r2SCAN run on Ti2VH7 (Cmcm) finished: unit-cell volume (40 atoms) = 250.4 Å³
r²SCAN+rVV10 run on Cs2 S1 Si1 Te2 (C2/m) finished: volume of the conventional unit cell = 973.9 Å³, number of atoms in the cell = 24
r2SCAN run on Bi1 Mn1 O6 Pb1 (P-31c) finished: unit-cell volume = 234.7 Å³, number of atoms in the cell = 18
PET-OMat-S (machine-learned potential) run on Au2 Co1 Cu1 (C2/m) finished: cell volume V = 120.3 Å³, number of atoms in the cell = 8
r2SCAN run on Al9 La1 Y2 (R-3m) finished: volume of the conventional unit cell (hexagonal axes) = 717.8 Å³, number of formula units Z = 3
r2SCAN run on Hg1 Se2 Zn1 (P-4m2) finished: unit cell volume (8 atoms) = 208.0 Å³
r²SCAN+D3(BJ)-ATM run on Ga2 Mg2 S2 Se3 (P-3m1) finished: volume of the unit cell (Z = 1) = 198.3 Å³
r²SCAN+rVV10 run on C6H8ClN3O5 (P-1) finished: volume of the conventional unit cell (Z = 2) = 442.1 Å³, volume per atom = 9.610 Å³
r2SCAN run on Ag5 Ni2 Ru1 Ti2 (P4/mmm) finished: cell volume = 154.2 Å³, number of formula units Z = 1, volume per atom = 15.42 Å³
r2SCAN run on Al2 As3 In4 N3 (P3m1) finished: cell volume (12 atoms) = 235.9 Å³
r2SCAN run on La1 Rh5 Si2 (Immm) finished: unit cell volume (16 atoms) = 257.0 Å³, volume per atom = 16.06 Å³
HSE06 run on Ag2 S3 (Fdd2) (remark: doubtful: it relaxed to a cell whose proportions differ from the given one's by over 8%) finished: unit-cell volume (40 atoms) = 1022 Å³
PET-OMat-S (machine-learned potential) run on Mn1 Sc2 Si2 Ti1 (P-4m2) finished: cell volume V (Z = 1) = 100.8 Å³
r2SCAN run on SrZnGe (P-6m2) finished: volume of the conventional unit cell (Z = 1) = 73.98 Å³
rVV10 run on C6H8Cl2N2Ni (P2/c) finished: unit cell volume (Z = 2) = 411.7 Å³
r2SCAN run on Suzuki-type Na6MgCl8 finished: volume of the unit cell (60 atoms) = 1387 Å³
PBEsol run on Ba1 O3 Zn2 (Immm) finished: volume of the unit cell (12 atoms) = 157.5 Å³
rVV10 run on O5 V2 (P-1) finished: unit cell volume = 184.5 Å³, number of atoms in the cell = 14, volume per atom = 13.18 Å³
PBEsol run on Ti5Ta (P-62m) finished: cell volume V = 101.6 Å³, number of atoms in the cell = 6
r2SCAN run on Ag5 Cu1 O8 Pt2 (P2/m) finished: unit cell volume = 216.0 Å³, number of formula units Z = 1
MACE-MPA-0 (machine-learned potential) run on Fe17 Sc2 (R-3m) finished: conventional cell volume (hexagonal axes, 57 atoms) = 739.0 Å³
MACE-MPA-0 (machine-learned potential) run on Fe2AlCd11 (Cm) finished: unit-cell volume (28 atoms) = 577.7 Å³, volume per atom = 20.63 Å³
r²SCAN+U run on Ni2 O5 Y2 (P-1) finished: unit cell volume = 884.9 Å³, number of formula units Z = 8
HSE06 run on Mg4 S5 Zn1 (R3m) finished: unit cell volume (hexagonal axes) = 664.8 Å³, number of atoms in the cell = 30, volume per atom = 22.16 Å³